With r2SCAN+rVV10, we obtain for RbIBr (I4/mmm) an effective mass of electrons in the (001) plane of 3.1 m_0 and an electron mass parallel to the c-axis of 0.34 m_0.

With r2SCAN+U, we obtain for Ca₂NbMoO₆ (C2/m) a me* (⊥ bc) of 0.69 m_0, a b-axis electron effective mass of 1.2 m_0 and an electron mass parallel to the c-axis of 1.2 m_0.

Calculations on Cs4OBrF (P21/m) with r2SCAN+rVV10 yield a b-axis electron effective mass of 0.41 m_0, an effective mass of electrons at an angle of 10° to the normal of the (100) plane of 0.45 m_0 and an electron effective mass in a direction tilted 10 degrees from the c axis of 0.51 m_0.

With r2SCAN+rVV10, we obtain for Tl₂LaNpS₄ (P2/m) an effective mass of electrons in the [101] direction of 2.0 m_0, a b-axis electron effective mass of 2.3 m_0 and a me* at 4° from [101̄] of 5.8 m_0.

Calculations on Ga4GeSb2Se (I-42m) with r2SCAN+rVV10 yield an effective mass of electrons in the (001) plane of 0.087 m_0 and an electron mass parallel to the c-axis of 0.087 m_0.

Calculations on NaHg₂TcO₄ (I4̄m2) with r2SCAN+rVV10 yield an effective mass of electrons in the (001) plane of 9.7 m_0 and an electron mass parallel to the c-axis of 4.2 m_0.

Calculations on C4H6N2O (Fdd2) with r2SCAN+rVV10 yield an electron mass parallel to the c-axis of 3.6 m_0, a b-axis electron effective mass of 7.4 m_0 and an effective mass of electrons along the crystallographic a axis of 17 m_0.

With r²SCAN, we obtain for SrCrIrO₆ (P312) an effective mass of electrons in the (001) plane of 2.2 m_0.

With r2SCAN+rVV10, we obtain for NaMgBr₃ (P6̄c2) an effective mass of electrons in the (001) plane of 0.34 m_0 and an electron mass parallel to the c-axis of 0.29 m_0.

With r²SCAN, we obtain for KCu₃S₂ (C2/m) a me* (9° from c*) of 0.28 m_0, a b-axis electron effective mass of 0.33 m_0 and an effective electron mass at 9° to the a direction of 0.36 m_0.

Calculations on Ba₃Sc₂NpO₉ (P3̄m1) with r²SCAN yield an effective mass of electrons in the (001) plane of 19 m_0 and an electron mass parallel to the c-axis of 39 m_0.

With r²SCAN, we obtain for CsUTaO₆ (Imma) a b-axis electron effective mass of 10 m_0.

With r2SCAN+rVV10, we obtain for C₁₇H₁₅ClO₂ (P2₁) an effective mass of electrons along the crystallographic a axis of 3.2 m_0, a b-axis electron effective mass of 13 m_0 and an electron mass parallel to the c-axis of 24 m_0.

Calculations on BiZnFeO₅ (P2₁/c) with r2SCAN+U yield a b-axis electron effective mass of 0.28 m_0, a me* at 18° from [101] of 0.43 m_0 and a me* at 10° from [101̄] of 0.53 m_0.

With r²SCAN, we obtain for Ba4Ir3TaO12 (R-3m) an effective mass of electrons in the (001) plane of 1.7 m_0 and an electron mass parallel to the c-axis of 0.44 m_0.

Calculations on Y₂CSe (P6₃/mmc) with r²SCAN yield an effective mass of electrons in the (001) plane of 0.22 m_0 and an electron mass parallel to the c-axis of 0.72 m_0.

With r²SCAN, we obtain for KNbMoO6 (P3) an effective mass of electrons in the (001) plane of 3.9 m_0.

Calculations on Dy3CuSiSe7 (P63) with r²SCAN yield an effective mass of electrons in the (001) plane of 0.72 m_0 and an electron mass parallel to the c-axis of 0.78 m_0.

Calculations on C₇H₉NO (Pc) with r2SCAN+rVV10 yield an effective mass of electrons at an angle of 8° to the normal of the (100) plane of 3.2 m_0, an electron effective mass in a direction tilted 8 degrees from the c axis of 5.1 m_0 and a b-axis electron effective mass of 5.2 m_0.

With r2SCAN+U, we obtain for Fe₂Ti₂O₇ (C2/m) a b-axis electron effective mass of 8.2 m_0, an effective mass of electrons at an angle of 19° to the normal of the (100) plane of 12 m_0 and an electron effective mass in a direction tilted 19 degrees from the c axis of 27 m_0.

Calculations on LaNpO₂S (P3m1) with r²SCAN yield an effective mass of electrons in the (001) plane of 0.71 m_0 and an electron mass parallel to the c-axis of 1.2 m_0.

Calculations on Ca(N₃)₂ (calcium diazide) (Fddd) with r²SCAN yield an effective mass of electrons along the crystallographic a axis of 0.61 m_0, a b-axis electron effective mass of 0.77 m_0 and an electron mass parallel to the c-axis of 2.5 m_0.

With r2SCAN+rVV10, we obtain for Sr₅P₄ (Cmce) an electron mass parallel to the c-axis of 0.72 m_0, a b-axis electron effective mass of 0.90 m_0 and an effective mass of electrons along the crystallographic a axis of 10 m_0.

With r2SCAN+rVV10, we obtain for C₄H₆FN₃Zn (I4̄2d) an effective mass of electrons in the (001) plane of 2.3 m_0 and an electron mass parallel to the c-axis of 5.6 m_0.

With r²SCAN, we obtain for KHfS2F (P21/m) a b-axis electron effective mass of 0.28 m_0 and an electron mass parallel to the c-axis of 3.2 m_0.

Calculations on NaLi₂YAs₂ (P3̄m1) with r²SCAN yield an effective mass of electrons in the (001) plane of 0.41 m_0 and an electron mass parallel to the c-axis of 0.84 m_0.

With r2SCAN+rVV10, we obtain for RbKUS₄ (Cmcm) an electron mass parallel to the c-axis of 1.5 m_0 and an effective mass of electrons along the crystallographic a axis of 1.5 m_0.

With r²SCAN, we obtain for Sr2AgWO6 (C2/m) a b-axis electron effective mass of 1.5 m_0, an electron mass parallel to the c-axis of 2.3 m_0 and a me* (⊥ bc) of 18 m_0.

Calculations on TlSr2PuBr8 (P2/m) with r2SCAN+rVV10 yield a me* at 19° from [101̄] of 16 m_0.

With r²SCAN, we obtain for FeGeSe (P2₁/c) an effective electron mass at 7° to the a direction of 1.2 m_0, a me* (7° from c*) of 1.4 m_0 and a b-axis electron effective mass of 3.1 m_0.

Calculations on Sr3SbAs (Pmmn) with r2SCAN+rVV10 yield an effective mass of electrons along the crystallographic a axis of 0.36 m_0, an electron mass parallel to the c-axis of 0.68 m_0 and a b-axis electron effective mass of 0.81 m_0.

With r2SCAN+rVV10, we obtain for K₂NaI₃ (Immm) an effective mass of electrons along the crystallographic a axis of 0.32 m_0, a b-axis electron effective mass of 0.33 m_0 and an electron mass parallel to the c-axis of 0.34 m_0.